Computed values

Calculations on W$_8$Sn$_5$O$_{22}$ (P6$_3$/m) with r2SCAN+U yield a unit cell volume of 966.7 Å³ and a number of formula units Z of 2.
Calculations on C$_{13}$H$_{17}$N$_7$O (P$\bar{1}$) with r2SCAN+rVV10 yield a unit cell volume (Z = 2) of 667.3 Å³ and a volume per atom of 8.780 Å³.
Calculations on K$_2$IF$_5$ (P$\bar{1}$) with r2SCAN meta-GGA yield a unit-cell volume (Z = 1) of 155.8 Å³.
With DFT-LDA, we obtain for BaCd2CSe (P3m1) a cell volume V (5 atoms) of 111.6 Å³ and a volume per atom of 22.32 Å³.